Formula  Space group  Functional  Result  experimental value
TlYP$_{2}$Se$_{6}$  No. 4  HSE06 with spin-orbit coupling  HSE06 single-axis weight of the spin polarisation at the bottom of the conduction band 88 %; HSE06 spin splitting at the conduction band minimum 3 meV; HSE06+SOC band gap 2.04 eV; fraction of the valence-band-edge spin texture along a single axis (HSE06) 93 %; valence-band-edge spin splitting calculated with HSE06 19 meV; HSE06 Rashba coefficient α$_{R}$ at the CBM 0.12 eV Å  -
AlI$_{2}$Br  No. 36  HSE06 with spin-orbit coupling  HSE06 single-axis weight of the spin polarisation at the bottom of the conduction band 78 %; HSE06 spin splitting at the conduction band minimum 3 meV; HSE06+SOC band gap 3.87 eV; fraction of the valence-band-edge spin texture along a single axis (HSE06) 100 %; valence-band-edge spin splitting calculated with HSE06 31 meV; HSE06 Rashba coefficient α$_{R}$ at the CBM 0.14 eV Å  -
Al(SeH)Se  No. 6  HSE06 with spin-orbit coupling  HSE06 single-axis weight of the spin polarisation at the bottom of the conduction band 96 %; HSE06 spin splitting at the conduction band minimum 18 meV; HSE06+SOC band gap 3.80 eV; fraction of the valence-band-edge spin texture along a single axis (HSE06) 100 %; valence-band-edge spin splitting calculated with HSE06 67 meV; HSE06 Rashba coefficient α$_{R}$ at the CBM 0.18 eV Å  -
WSeBr$_{4}$  No. 9  HSE06 with spin-orbit coupling  HSE06 single-axis weight of the spin polarisation at the bottom of the conduction band 100 %; HSE06 spin splitting at the conduction band minimum 92 meV; HSE06+SOC band gap 1.76 eV; fraction of the valence-band-edge spin texture along a single axis (HSE06) 88 %; valence-band-edge spin splitting calculated with HSE06 43 meV; linear spin-splitting coefficient at the conduction band minimum (HSE06) 0.42 eV Å  -
AgGaTe2  I-42d  HSE06 with spin-orbit coupling  HSE06 single-axis weight of the spin polarisation at the bottom of the conduction band 50 %; HSE06 spin splitting at the conduction band minimum 0.000 meV; HSE06+SOC band gap 1.19 eV; fraction of the valence-band-edge spin texture along a single axis (HSE06) 50 %; valence-band-edge spin splitting calculated with HSE06 17 meV; HSE06 valence-band split-off gap Δ$_{so}$ 0.823 eV  band gap = 1.32 eV (chalcopyrite, direct)